compound & symmetry & theory & remark & result \\
\hline
Fe2NiSi & P4/mmm & PBEsol & - & net moment per formula unit 4.13 μB \\
YCo3Si & P4/nmm & r2SCAN & the magnetic order is undecided & net magnetic moment 4.5 μB/formula unit \\
KLi3O4Th & #11 & r2SCAN & - & net moment per formula unit 0.00 μB \\
Co3CuO & #221 & LDA & another spin order may be lower & magnetic moment 3.74 μB/formula unit \\
ScMgRuH6 & F-43m & r2SCAN & - & magnetic moment 0.00 μB per formula unit \\
MnN2Se2 & #164 & rev-vdW-DF2+SOC & another spin order may be lower & net moment 2.65 μB per formula unit \\
hexagonal perovskite Ba5O15Ta4 & - & r2SCAN & - & magnetic moment 0.00 μB per formula unit \\
NiRh2O4 & I41md & r2SCAN+U & - & total spin moment 0.00 μB per formula unit \\
FePt3 & P4/mmm & HSE06 & - & total magnetic moment per formula unit 0.00 μB \\
In5KMg3Te12 & #1 & r2SCAN+rVV10 & - & total magnetic moment 0.00 μB per formula unit \\
gadolinium titanium tantalate & #30 & r2SCAN & - & magnetic moment 0.00 μB/formula unit \\
HfN4TiZn2 & #6 & r2SCAN & - & magnetic moment 0.00 μB per formula unit \\
KNbO8V2 & #164 & r2SCAN+rVV10 & - & magnetic moment per formula unit 0.00 μB \\
Ge3Te4 & R-3m & optB86b-vdW & - & magnetic moment 0.00 μB per formula unit \\
Hf3Si2 & P4/mbm & PBE & - & total spin moment per formula unit 0.00 μB \\
BiO3Zn & #146 & r2SCAN & - & magnetic moment per formula unit 0.00 μB \\
calcium metaborate-I & - & r2SCAN & - & net magnetic moment 0.00 μB/formula unit \\
CeAs5 & P21/m & PBEsol+D4 & - & total magnetic moment 0.41 μB per formula unit \\
BaBi2Mn2 & #11 & r2SCAN & not the ground state & total spin moment 8.58 μB/formula unit \\
sodium yttrium double molybdate & #82 & r2SCAN & - & total spin moment per formula unit 0.00 μB \\
Se4TeZn5 & #160 & r2SCAN+rVV10 & - & magnetic moment 0.00 μB/formula unit \\
MnCoAl2 & P4/mmm & PBE & - & net magnetic moment 2.10 μB/formula unit \\
Mo14O76PoV14 & #146 & r2SCAN+rVV10 & - & total spin moment per formula unit 0.00 μB \\
GdScO3 & Pnma & PBE & - & net moment 0.00 μB per formula unit \\
CrP4Sn3 & #143 & r2SCAN+rVV10 & the magnetic order is undecided & magnetic moment per formula unit 0.00 μB \\
Y2TeSe3 & Imm2 & r2SCAN & - & magnetic moment 0.00 μB/formula unit \\
Sc11Mg9Ni4 & Cmmm & r2SCAN & - & net magnetic moment per formula unit 0.00 μB \\
HNi2O6Te & #1 & r2SCAN+U & - & net magnetic moment per formula unit 0.00 μB \\
Cr4RhV5 & #123 & r2SCAN & - & net moment 1.19 μB/formula unit \\
CaMnGe2O6 & C2/c & r2SCAN+U & - & net moment 0.00 μB per formula unit \\
Ba2O12V3Zr2 & #148 & vdW-DF-cx & another spin order may be lower & total magnetic moment per formula unit 3.00 μB \\
F10LiMnTi2 & #43 & r2SCAN & another spin order may be lower & magnetic moment per formula unit 4.00 μB \\